First-principles data

crystal; space group; functional; result
Ag3Pb2Mg2F11; P-1, #2; r2SCAN; "unit cell volume 483.5 Å³; number of atoms in the cell 36"
Pb2HgSTe2; Imm2, #44; MACE-MPA-0 (machine-learned potential); "unit cell volume 385.6 Å³; number of formula units Z 2; volume per atom 32.13 Å³"
TiWO5; Pm, #6; r2SCAN; "unit cell volume 167.4 Å³; number of formula units Z 2"
Be2Zn2TeSe3; C2, #5; r2SCAN; "unit cell volume 337.8 Å³; number of atoms in the cell 16"
Ta2RhAu; P4/mmm, #123; PET-OMat-S (machine-learned potential); "cell volume 66.31 Å³; number of formula units Z 1"
LiLuGeO4; Imma, #74; r2SCAN; "cell volume V 318.1 Å³; number of formula units Z 4"
Cu4Sc2S5; Cmc21, #36; r2SCAN; cell volume V (Z = 4) 747.6 Å³
Ir2NbGe2; I4/mmm, #139; PBEsol; "unit-cell volume 159.5 Å³; number of atoms in the cell 10"